Calculated properties

compound & space group & system & functional & remark & result \\
\hline
cubic TaIrSi & F-43m, no. 216 & - & DFT (r2SCAN) & - & phonon entropy at 50 K 6.0 J/(mol K); phonon entropy at 100 K 23.7 J/(mol K); phonon entropy at 200 K 58.8 J/(mol K); phonon entropy at 298 K 84.9 J/(mol K); phonon entropy at 600 K 134.4 J/(mol K); phonon entropy at 1000 K 172.2 J/(mol K) \\
cubic Ga₃BN₄ & P-43m, no. 215 & - & DFT-PBEsol & - & coefficient of linear expansion at 300 K averaged over the three principal axes 3.880 ×10⁻⁶ K⁻¹; Grüneisen constant γ at 300 K 0.953; molar heat capacity at constant pressure and 300 K 128.64 J/(mol K); entropy at 298.15 K 105.28 J/(mol K) \\
tetragonal Rh₂TaIn & P4/mmm, no. 123 & - & DFT (r2SCAN) & - & E_hull 1 meV atom⁻¹; energy of cohesion 5.85 eV per atom; Fermi-level density of states 0.56 per eV per atom; band value of the electronic specific heat coefficient 5.32 mJ/(mol K²); mass per unit volume 12.94 g/cm3; energy of formation including the spin-orbit interaction -0.539 eV per atom \\
Hf₂SnN MAX phase & - & - & r2SCAN, harmonic, at constant volume & - & Cv (r2SCAN, harmonic, T = 298 K) 88.8 J/(mol K) \\
hexagonal EuMgRh & P-62m, no. 189 & - & DFT (r2SCAN) & - & E_hull 13 meV atom⁻¹; energy of cohesion 3.55 eV per atom; Fermi-level density of states 1.09 per eV per atom; band value of the electronic specific heat coefficient 7.71 mJ/(mol K²); mass per unit volume 7.11 g/cm3 \\
tetragonal AuNiSn₄ & I-4m2, no. 119 & - & PBEsol+DMFT & - & electronic heat capacity coefficient 7.758 mJ/(mol K²) \\
orthorhombic ScRuN & Pmma, no. 51 & - & a learned potential, harmonic, on a structure that the potential relaxed and DFT didn't & - & upper edge divided by lower edge of the lowest-frequency gap in the phonon spectrum computed with a machine-learning force field (1 without a gap) 1; zero-point energy from a machine-learned potential 60.4 meV atom⁻¹; vibrational entropy at 298 K by a learned potential 58.8 J/(mol K) \\
orthorhombic Mg₃Pd₄In₄ & Immm, no. 71 & - & DFT (r2SCAN) & - & E_hull 69 meV atom⁻¹; energy of cohesion 3.34 eV per atom; Fermi-level density of states 0.36 per eV per atom; band value of the electronic specific heat coefficient 9.3 mJ/(mol K²); mass per unit volume 7.64 g/cm3 \\
orthorhombic Y₂FeCo₂ & Immm, no. 71 & - & DFT (r2SCAN) & - & E_hull 56 meV atom⁻¹; energy of cohesion 4.55 eV per atom; Fermi-level density of states 0.65 per eV per atom; band value of the electronic specific heat coefficient 7.65 mJ/(mol K²); mass per unit volume 6.46 g/cm3 \\
orthorhombic Dy₂Pt₇In₁₆ & Cmmm, no. 65 & - & DFT (r2SCAN) & 4f levels left out & E_hull 8 meV atom⁻¹; Fermi-level density of states 0.40 per eV per atom; band value of the electronic specific heat coefficient 23.8 mJ/(mol K²); mass per unit volume 10.8 g/cm3; energy of formation including the spin-orbit interaction -0.639 eV per atom \\
Ti2Co3CuGa2 & P42/mcm & double counting: fixed, bands: pbesol, kelvin: 600 & PBEsol+DMFT at 600 K with a fixed double counting & - & DMFT magnetic-ion character of the band-edge states (lesser of the two edge values, 0 if there is no gap or a broad band defines it) 0.00 %; electronic heat capacity coefficient by DMFT 36.8 mJ/(mol K²) \\
hexagonal Na₃La₉O₃(BO₃)₈ & P-62m, no. 189 & - & DFT (r2SCAN) & - & phonon entropy at 50 K 61 J/(mol K); phonon entropy at 100 K 249 J/(mol K); phonon entropy at 200 K 630 J/(mol K); phonon entropy at 298 K 931 J/(mol K); phonon entropy at 600 K 1584 J/(mol K); phonon entropy at 1000 K 2134 J/(mol K) \\